DFT results

We ran r²SCAN on a neutral B vacancy in YB6 (space group Pm-3m) (B-rich) and found that its energy of formation with atoms fixed at their unrelaxed positions is 2.97 eV.

When P-4m2 Si3Ge(112) [diamond structure (110)] on P-4m2 HgCdTe2(100) [zincblende (110)] is calculated with r2SCAN+rVV10 with HSE06 band edges, the valence-band edge of the film above that of the substrate is 0.16 eV and the conduction-band edge of the film above that of the substrate is 0.55 eV.

When FeIrAs6 (space group C2/m) is calculated with r²SCAN, the formation energy per atom is -0.3 eV/atom.

When the (001) face of BiAlO3 (space group Pcca) (19.6 Å thick film) is calculated with HISS+SOC, the computed energy band gap is 3.1 eV.

We ran r²SCAN on Y3ScO6 (space group Cmc2_1) and found that its phonon cut-off frequency ν_max is 700 cm⁻¹, its highest longitudinal-optic mode frequency at the Brillouin zone centre is 693 cm⁻¹, its phonon band center is 330 cm⁻¹, its Debye temperature from the mean phonon frequency is 633 K, its width of the largest phonon bandgap is 0 cm⁻¹ and its zero-point energy correction is 61.4 meV atom⁻¹.

We ran r²SCAN on V6IrGa (space group Amm2) and found that its Vzz(Ga) is -1.63 ×10²¹ V/m², its EFG asymmetry parameter η at the Ga site is 0.82, its magnitude of CQ(Ga) is 6.75 MHz and its frequency of the uppermost Ga NQR line is 3.74 MHz.

When BaLi2GeS4 (space group I-4) is calculated with TASK, the computed energy band gap is 3.4 eV. As measured, BaLi2GeS4 (tetragonal, I-42m) has a band gap of 3.66 eV.

We ran r²SCAN on CoSn (space group Pnma) and found that its energy above hull (E_hull) is 147 meV atom⁻¹, its cohesive energy of the solid is 3.85 eV/atom, its mass per unit volume is 8.70 g/cm3 and its formation energy with SOC is 0.148 eV/atom. In experiments on CoSn (P6/mmm), the formation enthalpy is -7 kcal/mol (298 K).